Calculated properties

Q: What does r2SCAN+D4 give for InAlSi2O7 in C2, no. 5?
A: The cell volume V (Z = 2) is 233.2 Å³.

Task: estimate the SevenNet-0+D3(BJ) (machine-learned potential) result for CdPO3 in R3, no. 146.
Answer: unit cell volume (hexagonal axes) 504.7 Å³ and number of atoms in the cell 30

Task: estimate the DFT (r2SCAN) result for sodium hexafluoroaluminate (Na3AlF6) in P21/c, no. 14.
Answer: volume of the conventional unit cell 230.6 Å³, number of atoms in the cell 20 and volume per atom 11.53 Å³

Q: What does B3LYP give for rock-salt europium monoxide?
A: The cell volume V (8 atoms) is 138.9 Å³.

Q: What does DFT (r2SCAN) give for Al3PAs2 in P63mc, no. 186?
A: The unit-cell volume (12 atoms) is 264.6 Å³.

Q: What does DFT (r2SCAN) give for Al4CoRu2 in R-3m, no. 166?
A: The unit-cell volume (hexagonal axes, 21 atoms) is 296.5 Å³.

Q: What does HSE06+D3(BJ) give for GaAl3TeSe2S in Pm, no. 6?
A: The cell volume V is 196.3 Å³, the number of formula units Z is 1 and the volume per atom is 24.54 Å³.

Task: estimate the r2SCAN+rVV10 result for Al2BiSe5 in P21/c, no. 14.
Answer: unit cell volume (32 atoms) 910.4 Å³